Computed values

We ran r2SCAN meta-GGA on Ni$_{6}$SnS$_{2}$ (I4mm) and found that its theoretical density is 7.56 g/cm^3, its E$_{compound}$ − E$_{competing}$ phases is 41 meV/atom, its cohesive energy is 4.38 eV/atom and its electronic DOS g(E$_{F}$) is 0.59 per eV per atom. When Ni6SnS2 (butianite, tetragonal, I4/mmm) is measured, the density is 7.353 g/cm³ (X-ray density). We ran r2SCAN meta-GGA on Sc$_{2}$Sn$_{7}$ (Immm) and found that its theoretical density is 6.75 g/cm^3, its E$_{compound}$ − E$_{competing}$ phases is 51 meV/atom, its cohesive energy is 3.70 eV/atom and its electronic DOS g(E$_{F}$) is 0.45 per eV per atom. We ran r2SCAN meta-GGA on CeTi$_{4}$Ru$_{5}$ (P4/m) and found that its theoretical density is 8.96 g/cm^3, its E$_{compound}$ − E$_{competing}$ phases is 148 meV/atom, its cohesive energy is 6.04 eV/atom and its electronic DOS g(E$_{F}$) is 0.52 per eV per atom. When RbSb (P212121) is calculated with r²SCAN+rVV10, the theoretical density is 4.11 g/cm^3, the E$_{compound}$ − E$_{competing}$ phases is -41 meV/atom and the cohesive energy is 2.38 eV/atom. Experiment gives RbSb (P212121) a density of 4.08 g/cm³ (X-ray). We ran r2SCAN meta-GGA on UZr$_{3}$N$_{4}$ (R$\bar{3}$m) and found that its theoretical density is 9.30 g/cm^3, its E$_{compound}$ − E$_{competing}$ phases is -3 meV/atom, its cohesive energy is 7.08 eV/atom and its electronic DOS g(E$_{F}$) is 0.41 per eV per atom. When Eu$_{2}$RhIr (Fm$\bar{3}$m) is calculated with r2SCAN meta-GGA, the theoretical density is 11.79 g/cm^3, the E$_{compound}$ − E$_{competing}$ phases is 163 meV/atom, the cohesive energy is 4.55 eV/atom and the electronic DOS g(E$_{F}$) is 1.54 per eV per atom. We ran r2SCAN meta-GGA on Pd$_{2}$BiTe (P$\bar{6}$m2) and found that its theoretical density is 10.28 g/cm^3, its E$_{compound}$ − E$_{competing}$ phases is -1 meV/atom, its cohesive energy is 3.54 eV/atom and its electronic DOS g(E$_{F}$) is 0.47 per eV per atom. When InTaI$_{6}$ (R$\bar{3}$) is calculated with r2SCAN meta-GGA, the theoretical density is 5.23 g/cm^3, the E$_{compound}$ − E$_{competing}$ phases is 78 meV/atom and the cohesive energy is 2.76 eV/atom. We ran r2SCAN meta-GGA on K$_{2}$AgBiCl$_{6}$ (Fm$\bar{3}$m) and found that its theoretical density is 3.299 g/cm^3, its mean nearest-neighbor separation is 2.885 Å, its cell parameter a is 10.70 Å and its mean bond length between the K site and its 12 nearest neighbours is 3.782 Å. We ran r2SCAN meta-GGA on Lu$_{3}$BiO$_{6}$ (Cmc2$_{1}$) and found that its theoretical density is 10.10 g/cm^3, its E$_{compound}$ − E$_{competing}$ phases is 122 meV/atom and its cohesive energy is 6.33 eV/atom. We ran r2SCAN meta-GGA on Ti4Ru (I4/m) and found that its theoretical density is 6.06 g/cm^3, its E$_{compound}$ − E$_{competing}$ phases is 16 meV/atom, its cohesive energy is 5.34 eV/atom and its electronic DOS g(E$_{F}$) is 1.30 per eV per atom. When IrInSn (Fddd) is calculated with r2SCAN meta-GGA, the theoretical density is 11.75 g/cm^3, the E$_{compound}$ − E$_{competing}$ phases is 76 meV/atom, the cohesive energy is 4.48 eV/atom and the electronic DOS g(E$_{F}$) is 0.38 per eV per atom. We ran r²SCAN+rVV10 on Ba$_{2}$MgCd$_{2}$ (Immm) and found that its theoretical density is 4.91 g/cm^3 and its cohesive energy is 2.04 eV/atom. We ran DFT (PBEsol) on Ba$_{3}$PdGa$_{5}$ (P$\bar{6}$2m) and found that its theoretical density is 5.86 g/cm^3 and its electronic DOS g(E$_{F}$) is 0.91 per eV per atom. We ran r2SCAN meta-GGA on BaTlGa (P63mc) and found that its theoretical density is 7.33 g/cm^3, its cohesive energy is 2.79 eV/atom and its electronic DOS g(E$_{F}$) is 0.083 per eV per atom. When cubic potassium hexafluorosilicate (Fm$\bar{3}$m) is calculated with r²SCAN+rVV10, the theoretical density is 2.93 g/cm^3, the E$_{compound}$ − E$_{competing}$ phases is 5 meV/atom and the cohesive energy is 4.79 eV/atom. In the lab, it shows a density of 2.66 g/cm³ (cubic).